TaAg2NaO4 (space group P2/c) was studied in r2SCAN meta-GGA, where its cell volume V (Z = 2) equals 229.3 Å³. AuAgCu2 (space group Pmmm) was studied in r2SCAN meta-GGA, where its cell volume V equals 57.88 Å³, its number of formula units Z equals 1 and its volume per atom equals 14.47 Å³. Within DFT (PBEsol), Ga4AlP2Bi3 (space group Cm) is found to have a unit cell volume (Z = 2) of 529.1 Å³ and a volume per atom of 26.45 Å³. Within r2SCAN meta-GGA, Bi2NiSc4 (space group I4/mcm) is found to have a cell volume (Z = 4) of 660.5 Å³ and a volume per atom of 23.59 Å³. Pb4BiSbBr2 (space group Cmmm) was studied in DFT (PBEsol), where its conventional cell volume equals 518.2 Å³, its number of atoms in the cell equals 16 and its volume per atom equals 32.39 Å³. Within CHGNet 0.3.0 (machine-learned potential), SnGeO4 (space group I4_1/a) is found to have a cell volume V of 260.3 Å³, a number of formula units Z of 4 and a volume per atom of 10.85 Å³. Cu2NiFe (space group P4mm) was studied in EAM (force field), where its cell volume V equals 46.55 Å³ and its number of formula units Z equals 1. Within MACE-MPA-0 (machine-learned potential), Cr2VTa5 (space group I4/mmm) is found to have a unit cell volume of 256.3 Å³ and a number of atoms in the cell of 16. Ni3ScZr2 (space group Immm) was studied in MACE-MPA-0 (machine-learned potential), where its cell volume V (Z = 2) equals 198.1 Å³. delta′-Al3Li (space group Pm-3m) was studied in r2SCAN meta-GGA, where its cell volume equals 64.04 Å³ and its number of atoms in the cell equals 4. Within PET-OMat-S+D3(BJ) (machine-learned potential), C8H7BrO2 (space group P-1) is found to have a volume of the conventional unit cell of 375.1 Å³, a number of atoms in the cell of 36 and a volume per atom of 10.42 Å³. Cu3CsS2 (space group P-3m1) was studied in PET-MAD-S 1.6 (machine-learned potential), where its unit cell volume equals 161.8 Å³, its number of atoms in the cell equals 6 and its volume per atom equals 26.97 Å³. Pd3Co7Fe2 (space group Cm) was studied in r2SCAN meta-GGA (remark: doubtful: it relaxed to a cell whose proportions differ from the given one's by over 8%), where its unit cell volume equals 293.6 Å³, its number of atoms in the cell equals 24 and its volume per atom equals 12.23 Å³. Within r2SCAN meta-GGA, Ce2RuN4 (space group I4/mmm) is found to have a volume of the conventional unit cell of 192.2 Å³ and a number of formula units Z of 2. Within WC, Pb7Pt4Sb (space group R3) is found to have a unit cell volume (hexagonal axes, Z = 3) of 923.7 Å³. Y4BS3 (space group Pm-3m) was studied in r2SCAN meta-GGA, where its unit cell volume equals 165.3 Å³ and its number of formula units Z equals 1. CuMo4Ti5 (space group P4/mmm) was studied in PET-OMat-S (machine-learned potential), where its conventional cell volume equals 156.2 Å³ and its number of formula units Z equals 1. Within DFT (PBEsol), LiZnPSe4 (space group I-4) is found to have a unit cell volume of 338.9 Å³ and a number of formula units Z of 2. Within r2SCAN+rVV10, Ba4KSb3O (space group I4/mcm) is found to have a volume of the conventional unit cell of 1293 Å³ and a number of atoms in the cell of 36. Within SOGGA, Ag5SbTe4 (space group C2/m) is found to have a volume of the unit cell (20 atoms) of 481.9 Å³ and a volume per atom of 24.10 Å³. Within r2SCAN meta-GGA, Zr4Co3Zn (space group Pmm2) is found to have a unit cell volume (8 atoms) of 136.1 Å³. Within r2SCAN meta-GGA, ordered Mg0.5Hg0.5F3 (space group R-3) is found to have a unit cell volume (hexagonal axes, 24 atoms) of 313.0 Å³ and a volume per atom of 13.04 Å³. CoRh (space group R-3m) was studied in DFT (PBEsol), where its cell volume V (hexagonal axes) equals 73.30 Å³, its number of atoms in the cell equals 6 and its volume per atom equals 12.22 Å³. Within SevenNet-l3i5 (machine-learned potential), LuGaO3 (space group R3) is found to have a volume of the unit cell (hexagonal axes) of 365.6 Å³, a number of atoms in the cell of 30 and a volume per atom of 12.19 Å³. Within SCAN, tin antimonide (space group P6/mmm) is found to have a volume of the unit cell (2 atoms) of 55.70 Å³. Mo5Sc (space group Cmmm) was studied in r2SCAN meta-GGA, where its cell volume V equals 194.5 Å³, its number of formula units Z equals 2 and its volume per atom equals 16.21 Å³. Zn8IrRh2 (space group Immm) was studied in r2SCAN meta-GGA, where its cell volume equals 308.0 Å³ and its number of formula units Z equals 2. Within DFT (PBE), hcp molybdenum is found to have a cell volume V (2 atoms) of 32.27 Å³. Within r2SCAN meta-GGA, Mo2W4C3Si3 (space group P3m1) is found to have a unit cell volume of 149.5 Å³, a number of atoms in the cell of 12 and a volume per atom of 12.46 Å³. D019 InTi3 (space group P6_3/mmc) was studied in HSE06 hybrid DFT, where its cell volume V equals 142.7 Å³, its number of formula units Z equals 2 and its volume per atom equals 17.84 Å³. InBa2O3F (space group P4/nmm) was studied in r2SCAN meta-GGA, where its unit-cell volume (14 atoms) equals 243.3 Å³ and its volume per atom equals 17.38 Å³. Within r2SCAN meta-GGA, U3P3S (space group P2_1/m) is found to have a unit cell volume (14 atoms) of 306.6 Å³.